Calculated properties

## Ni2Cd3 [P-3m1]
r²SCAN+rVV10 results
cell volume (Z = 1): 84.71 Å³

## Sn2Sb2O6(C2O4) [C2/m]
r²SCAN+U+rVV10 results
unit cell volume (32 atoms): 478.1 Å³
volume per atom: 14.94 Å³

## HgTe [P3221]
PET-OMat-S (machine-learned potential) results
cell volume V: 202.9 Å³
number of formula units Z: 3

## fluorite-type GeO2
r²SCAN results
cell volume V (Z = 4): 107.1 Å³
volume per atom: 8.929 Å³

## C [Fd-3m]
revPBE results
cell volume: 45.68 Å³
number of atoms in the cell: 8

## Cd2ZnSeTe2 [I-4m2]
PET-OMat-S+D3(BJ) (machine-learned potential) results
cell volume V (12 atoms): 365.5 Å³

## Ta4CuPtAl4 [Amm2]
HSE06 results
volume of the unit cell: 315.7 Å³
number of atoms in the cell: 20
volume per atom: 15.79 Å³

## Zr4C3N [Pm-3m]
PBEsol results
unit cell volume (8 atoms): 99.95 Å³

## Ca2Zn2SiGe [P-6m2]
LDA results
cell volume V (6 atoms): 118.3 Å³
volume per atom: 19.71 Å³

## Ge2SiC [P3m1]
PET-OMat-S (machine-learned potential) results
cell volume: 67.35 Å³
number of atoms in the cell: 4

## Pb2MgSTeSe [Cm]
PBEsol results
conventional cell volume: 640.0 Å³
number of formula units Z: 4

## MoAl3 [Pm-3m]
PBEsol results
unit-cell volume (Z = 1): 59.62 Å³
volume per atom: 14.90 Å³

## CuMg14ZnO16 [Cmmm]
r²SCAN+U results
conventional cell volume (128 atoms): 1194 Å³

## SrCaAg2As2 [P-3m1]
rev-vdW-DF2 results
conventional cell volume (6 atoms): 140.0 Å³

## Al2PAs [P-4m2]
PBE results
unit-cell volume: 177.2 Å³
number of formula units Z: 2

## Tb2CrN4 [P2_1/m]
r²SCAN results
cell volume (14 atoms): 187.5 Å³

## K3NpF6 [P2_1/c]
r²SCAN results
unit cell volume (Z = 2): 392.2 Å³

## Cs2CdCoO4 [I-4]
r²SCAN+U results
volume of the unit cell: 315.2 Å³
number of atoms in the cell: 16

## half-Heusler YPtSb
r²SCANh results
volume of the conventional unit cell: 283.4 Å³
number of formula units Z: 4
volume per atom: 23.62 Å³

## SrBr2·H2O [Pnma]
r²SCAN+rVV10 results
cell volume V (24 atoms): 444.0 Å³

## LiLaNiSi [F-43m]
MACE-MPA-0 (machine-learned potential) results
volume of the conventional unit cell: 275.0 Å³
number of formula units Z: 4

## R8 Ge
Tersoff (force field) results
unit cell volume (hexagonal axes, 24 atoms): 502.2 Å³

## Ni [Fm-3m]
r²SCAN results
volume of the conventional unit cell (4 atoms): 42.08 Å³
volume per atom: 10.52 Å³

## hardystonite (Ca2ZnSi2O7)
r²SCAN+D4 results
volume of the conventional unit cell: 301.7 Å³
number of formula units Z: 2

## Na2ScTiS4 [P2/m]
PBEsol results
unit cell volume: 149.3 Å³
number of atoms in the cell: 8

## AlSbO4 [Cmmm]
r²SCAN results
cell volume V: 122.4 Å³
number of atoms in the cell: 12
volume per atom: 10.20 Å³

## PbZnTe2 [R-3m]
PET-OMat-S (machine-learned potential) results
unit cell volume (hexagonal axes): 351.9 Å³
number of formula units Z: 3
volume per atom: 29.32 Å³

## HfTiGe2O8 [I-4]
PBEsol results
unit cell volume (24 atoms): 235.3 Å³
volume per atom: 9.804 Å³

## La3ZnO [Pm-3m]
r²SCAN+rVV10 results
volume of the conventional unit cell (5 atoms): 124.6 Å³

## TaVH [Fdd2]
PBE results
volume of the conventional unit cell (48 atoms): 547.7 Å³
volume per atom: 11.41 Å³

## TiTaC2 [R-3m]
PET-MAD-S 1.6 (machine-learned potential) results
cell volume V (hexagonal axes, Z = 3): 127.7 Å³

## ZrV2W3 [Cmmm]
PBEsol results
volume of the unit cell (12 atoms): 187.1 Å³